DFT (r2SCAN) gives alpha-quartz SiO2 in P3221 a conventional cell volume (9 atoms) of 113.9 Å³ and a volume per atom of 12.66 Å³.

DFT (PBEsol) predicts that CaMnBiBr in Pmm2 (remark: not the ground state) has a unit cell volume (Z = 1) of 114.1 Å³ and a volume per atom of 28.54 Å³.

GFN1-xTB (tight binding) predicts that TiS2 in P21/c has a cell volume (12 atoms) of 208.0 Å³ and a volume per atom of 17.34 Å³.

PET-MAD-S 1.6 (machine-learned potential) gives Hf2TaNbC4 in Cmmm a conventional cell volume (16 atoms) of 187.5 Å³.

DFT (r2SCAN) gives Ti3Tc2Pd in P-3m1 a unit cell volume (6 atoms) of 89.46 Å³.

DFT (r2SCAN) gives Ca2Pd5PtAl4 in Cmmm a unit cell volume of 424.8 Å³ and a number of formula units Z of 2.

DFT (r2SCAN) predicts that Ir4Co6NiPtAl4 in Fmmm (remark: doubtful) has a unit-cell volume (64 atoms) of 821.0 Å³.

r2SCAN+D3(BJ) gives HfSnZrSe5Te in Cm a unit cell volume of 488.1 Å³ and a number of atoms in the cell of 18.

optB86b-vdW predicts that Na2MgH4 in I4/mmm has a unit cell volume of 172.8 Å³ and a number of atoms in the cell of 14.

DFT (r2SCAN) gives BaSrO2 in P4/mmm a unit cell volume of 77.52 Å³, a number of formula units Z of 1 and a volume per atom of 19.38 Å³.

r2SCAN+rVV10 gives CaGeSe2 in Pmn2_1 a cell volume (8 atoms) of 196.3 Å³ and a volume per atom of 24.54 Å³.

PBEsol+D3(BJ) gives MgHg4S4Se in R3m a cell volume V (hexagonal axes) of 752.7 Å³, a number of atoms in the cell of 30 and a volume per atom of 25.09 Å³.

DFT (r2SCAN) gives Pd4AuSe in C2/c a unit cell volume (Z = 4) of 399.8 Å³.

HISS predicts that La6Co2Pt in P-31m has a cell volume V of 305.4 Å³, a number of formula units Z of 1 and a volume per atom of 33.94 Å³.

DFT (PBEsol) predicts that ScPdPtSn in F-43m has a volume of the conventional unit cell of 275.6 Å³ and a number of atoms in the cell of 16.

PET-OMat-S (machine-learned potential) predicts that natisite-type Li2TiGeO5 has a unit-cell volume of 200.8 Å³ and a number of atoms in the cell of 18.

MACE-MPA-0 (machine-learned potential) predicts that Sr2ScTaO6 in I4/m has a volume of the conventional unit cell of 270.0 Å³ and a number of formula units Z of 2.

DFT (r2SCAN) predicts that BaIr5Si3 in Cmcm has a unit cell volume of 614.5 Å³, a number of atoms in the cell of 36 and a volume per atom of 17.07 Å³.

MACE-MPA-0 (machine-learned potential) predicts that Ag3In in Fmmm has a conventional cell volume (Z = 8) of 607.0 Å³ and a volume per atom of 18.97 Å³.

DFT (r2SCAN) gives Y3ScS6 in R3 a volume of the conventional unit cell (hexagonal axes) of 728.4 Å³ and a number of atoms in the cell of 30.

BEEF-vdW gives B2 ScRh in Pm-3m a unit cell volume of 33.96 Å³ and a number of formula units Z of 1.

DFT (LDA) predicts that Rb3Ag2I5 in Immm has a conventional cell volume of 688.7 Å³ and a number of formula units Z of 2.

DFT (LDA) gives MgGeAs2 in P3m1 a cell volume V (4 atoms) of 98.16 Å³.

DFT (r2SCAN) predicts that Sr2Pd7 in R-3m has a unit-cell volume (hexagonal axes, 54 atoms) of 1031 Å³.

DFT (PBEsol) predicts that B2 RuTi has a unit cell volume (2 atoms) of 28.24 Å³.

DFT (r2SCAN) gives Y3Sc2Si3 in P63/mcm a unit cell volume of 360.2 Å³, a number of formula units Z of 2 and a volume per atom of 22.51 Å³.

DFT (r2SCAN) gives Sc8Sn3GeN2 in Amm2 a unit-cell volume (28 atoms) of 557.4 Å³.

HISS predicts that Sc2PN in P4/mmm has a unit cell volume of 60.41 Å³ and a number of atoms in the cell of 4.

DFT (r2SCAN) predicts that ordered Cd0.5Zn0.5Se in P3m1 has a unit cell volume of 102.5 Å³ and a number of atoms in the cell of 4.

rVV10 predicts that Sn3Se4Te2 in P-3m1 (remark: doubtful: two programs disagree under rVV10) has a volume of the unit cell (9 atoms) of 258.2 Å³.

r2SCAN+rVV10 predicts that CaMnCdP2 in P2_1/m has a unit cell volume of 206.8 Å³ and a number of atoms in the cell of 10.

DFT (r2SCAN) predicts that Ho3Fe4Ge4 in Immm has a unit cell volume of 383.5 Å³ and a number of formula units Z of 2.